Computed values

compound & space group & system & functional & remark & result \\
\hline
orthorhombic Ti$_2$NbGa$_3$ & Cmmm, no. 65 & - & r2SCAN meta-GGA & - & interband imaginary permittivity ε″ at 0.5 eV 53; interband imaginary permittivity ε″ at 0.75 eV 39; interband imaginary permittivity ε″ at 1 eV 32; interband imaginary permittivity ε″ at 1.25 eV 24; interband imaginary permittivity ε″ at 1.5 eV 19; interband imaginary permittivity ε″ at 2 eV 17 \\
monoclinic Cr$_2$FePd$_8$ & C2/m, no. 12 & - & r2SCAN meta-GGA & - & Cr–Pd nearest-neighbor distance 2.68 angstrom; Fe–Pd nearest-neighbor distance 2.68 angstrom; closest Pd–Pd contact distance 2.72 angstrom \\
triclinic AgClF$_2$ & P-1, no. 2 & - & r2SCAN+rVV10 shifted to the HSE06 gap & - & index of refraction at 589 nm for light polarized 20° from the c-axis 2.80; index of refraction at 31° to the a-axis for a wavelength of 589 nm 1.67; principal refractive index at 589 nm approximately along b* 3.05 \\
monoclinic Sr$_2$Mg$_6$Zn & C2/m, no. 12 & - & r2SCAN meta-GGA & - & shear modulus 15.2 GPa; modulus of elasticity in tension 39.0 GPa; lateral contraction ratio ν 0.29; calculated density 2.58 g cm⁻³; inverse volume compressibility 30.4 GPa; A$_U$ 0.67 \\
LiNiCr4S8 & F-43m & - & r2SCAN meta-GGA & - & calculated density 3.63 g cm⁻³; E$_{hull}$ (compound itself excluded from the hull) 18 meV atom⁻¹; atomization energy per atom 4.13 eV/atom; density of states at the Fermi level 0.00 per eV per atom \\
orthorhombic HfNb$_8$B$_{12}$ & Immm, no. 71 & - & r2SCAN meta-GGA & - & bulk elastic modulus 278 GPa \\
cubic Hf$_2$PdAg & Fm-3m, no. 225 & - & DFT (PBEsol) & - & formation energy per atom -0.3 eV/atom \\
GaSb$_{0.625}$As$_{0.375}$/InP, pseudomorphic on InP(001) & - & - & HSE06 + SOC & - & ΔE$_c$ (InP relative to GaSb0.625As0.375) -0.199 eV; ΔE$_v$ (GaSb0.625As0.375 relative to InP) 0.936 eV; computed band gap E$_g$ of GaSb0.625As0.375 0.648 eV; computed band gap E$_g$ of InP 1.384 eV \\
monoclinic Ba$_2$CaAl$_2$P$_4$ & C2/m, no. 12 & $\mathrm{V_{Al}}$, in the growth that favours it most & r2SCAN+rVV10 with HSE06 band edges & - & defect formation energy at mid-gap 1.46 eV \\
MoSi2-type Au2Al & I4/mmm & +3% biaxial strain in the (110) plane & DFT (PBEsol) & doubtful & E$_{strain}$ 13.87 meV atom⁻¹ \\
orthorhombic InGa$_3$N$_2$As$_2$ & Cmm2, no. 35 & - & PET-OMAD-S (machine-learned potential) & - & formation energy per atom -0.1 eV/atom \\
Re(0001) coating on polar orthorhombic hafnia-structured HfO$_2$(110) & - & - & r2SCAN+rVV10 & this method failed a lab check: a work of adhesion's change between two substrates & reversible work per unit area to separate the interface into two free surfaces 1.92 J m⁻²; adhesion work (no more than twice the surface energy of the metal) 1.92 J m⁻²; contact angle (CA) 114 ° \\